First-principles data

PW91 gives orthorhombic AlTlPAs in Pmm2, #25 a cell volume V (4 atoms) of 103.0 Å³ and a volume per atom of 25.75 Å³. CHGNet 0.3.0 (machine-learned potential) gives trigonal BaSiV₂O₈ in P3̄m1, #164 a cell volume V (12 atoms) of 182.6 Å³. DFT-r2SCAN predicts that triclinic Nb₆O in P1̄, #2 has a cell volume V of 114.9 Å³, a number of formula units Z of 1 and a volume per atom of 16.41 Å³. DFT-PBEsol predicts that tetragonal InBi in P4/mmm, #123 has a cell volume V of 57.46 Å³ and a number of atoms in the cell of 2. DFT-PBE gives monoclinic NiPr₂Si₂ in C2/m, #12 a cell volume V (Z = 4) of 425.6 Å³. DFT-PBEsol predicts that orthorhombic OsTi₃ in Immm, #71 has a cell volume V (Z = 2) of 122.5 Å³ and a volume per atom of 15.32 Å³. DFT-r2SCAN gives cubic PbAuAc in F4̄3m, #216 a cell volume V (12 atoms) of 379.7 Å³. vdW-DF3-opt1 gives hexagonal Al₅Mn in P6̄2m, #189 a cell volume V of 85.04 Å³, a number of formula units Z of 1 and a volume per atom of 14.17 Å³. DFT-PBEsol gives MnFeAs in P-62m a cell volume V of 112.2 Å³ and a number of atoms in the cell of 9. SevenNet-0 (machine-learned potential) gives MgSn3Ge2Si2N8 in P1 a cell volume V (Z = 1) of 214.5 Å³. DFT-PBEsol gives tetragonal CuV in P4/mmm, #123 a cell volume V of 24.35 Å³ and a number of atoms in the cell of 2. DFT-r2SCAN gives orthorhombic Ba₃RbO₂ in Cmcm, #63 a cell volume V of 1306 Å³ and a number of formula units Z of 4. DFT-PBEsol gives Ba3Mg2 in P4/mmm a cell volume V (Z = 2) of 432.9 Å³. N12 predicts that orthorhombic Pd₂Ti₄Si₃Ge in Amm2, #38 has a cell volume V of 293.5 Å³, a number of formula units Z of 2 and a volume per atom of 14.68 Å³. r2SCAN+rVV10 predicts that tetragonal In₂Zn₅Te₈ in I4̄m2, #119 has a cell volume V (Z = 2) of 918.3 Å³. HSE06+D3(BJ) predicts that orthorhombic As₂OS₂ in Cmc2₁, #36 has a cell volume V of 380.6 Å³ and a number of atoms in the cell of 20. DFT-PBEsol predicts that rhombohedral NiMo₆Se₈ in R3̄, #148 has a cell volume V (hexagonal axes) of 851.7 Å³, a number of formula units Z of 3 and a volume per atom of 18.93 Å³. SevenNet-l3i5 (machine-learned potential) gives AgLaPt2Al2 in P-3m1 a cell volume V (Z = 1) of 118.5 Å³ and a volume per atom of 19.75 Å³. PET-OMAD-S (machine-learned potential) predicts that monoclinic NaHClBr in Cm, #8 has a cell volume V (8 atoms) of 205.6 Å³. DFT-r2SCAN predicts that rhombohedral InCdRhLi₂ in R3̄m, #166 has a cell volume V (hexagonal axes, Z = 6) of 502.5 Å³. PET-OMAD-S+D3(BJ) (machine-learned potential) predicts that n-butane (C₄H₁₀) has a cell volume V of 204.8 Å³, a number of formula units Z of 2 and a volume per atom of 7.313 Å³. r2SCAN+rVV10 gives InNiO2 in C2/m a cell volume V of 96.10 Å³ and a number of formula units Z of 2. revTPSS predicts that cubic Ca₄PoTe₃ in Pm3̄m, #221 has a cell volume V of 264.2 Å³ and a number of formula units Z of 1. DFT-r2SCAN predicts that hexagonal Rh₂InBa₃O₉ in P6₃/mmc, #194 has a cell volume V (30 atoms) of 423.3 Å³. DFT-PBEsol predicts that trigonal Ga₃Al₂BN₆ in P3m1, #156 has a cell volume V of 240.3 Å³ and a number of formula units Z of 2. DFT-PBEsol predicts that AuAgZn2In2 in P3m1 has a cell volume V (Z = 1) of 116.6 Å³. DFT-PBE gives rhombohedral CoPtOSe in R3m, #160 a cell volume V (hexagonal axes) of 170.6 Å³, a number of atoms in the cell of 12 and a volume per atom of 14.22 Å³. r2SCAN+rVV10+SOC gives tetragonal Cu₂PSe₄ in I4̄2m, #121 a cell volume V (14 atoms) of 307.1 Å³. DFT-PBEsol gives rhombohedral PbIn₂MgCl₆ in R3, #146 a cell volume V (hexagonal axes) of 850.3 Å³, a number of formula units Z of 3 and a volume per atom of 28.34 Å³. SevenNet-l3i5 (machine-learned potential) gives tetragonal ordered MgS₀.₅Se₀.₅ in P4̄m2, #115 a cell volume V of 99.94 Å³ and a number of atoms in the cell of 4. r2SCAN+U predicts that triclinic Mo₁₅AlCa₁₆O₄₈ in P1̄, #2 has a cell volume V of 950.4 Å³ and a number of atoms in the cell of 80. PET-OMat-S (machine-learned potential) predicts that cubic Rh₂NiS₄ in Fd3̄m, #227 has a cell volume V (56 atoms) of 917.9 Å³ and a volume per atom of 16.39 Å³.